{"compound": "AgIn2AsTe2", "space_group": "I-4m2", "method": "r2SCAN+rVV10", "volume of the conventional unit cell [Å³]": 378.7, "number of formula units Z": 2, "volume per atom [Å³]": 31.56}
{"compound": "LuAl3", "space_group": "P63/mmc, hexagonal", "method": "DFT-PBEsol", "volume of the conventional unit cell (Z = 2) [Å³]": 145.2}
{"compound": "Sc2TaNbO8", "space_group": "C2, monoclinic", "method": "MACE-MPA-0 (machine-learned potential)", "volume of the conventional unit cell [Å³]": 581.6, "number of formula units Z": 4}
{"compound": "ScHfCu4", "space_group": "P4/mmm, tetragonal", "method": "DFT (r2SCAN)", "volume of the conventional unit cell [Å³]": 89.10, "number of formula units Z": 1, "volume per atom [Å³]": 14.85}
{"compound": "TlY2Te6", "space_group": "I4/mmm, tetragonal", "method": "vdW-DF-cx", "volume of the conventional unit cell [Å³]": 555.5, "number of atoms in the cell": 18, "volume per atom [Å³]": 30.86}
{"compound": "FeW4(N3)23NBr", "space_group": "P1, triclinic", "method": "r2SCAN+rVV10", "volume of the conventional unit cell (76 atoms) [Å³]": 1123, "volume per atom [Å³]": 14.77}
{"compound": "ZrSeS2", "space_group": "Pm, monoclinic", "method": "PET-OMAD-S+D3(BJ) (machine-learned potential)", "volume of the conventional unit cell [Å³]": 161.5, "number of formula units Z": 2}
{"compound": "Zr2TiS3H3Br3", "space_group": "Cm, monoclinic", "method": "rVV10", "volume of the conventional unit cell (Z = 2) [Å³]": 423.9}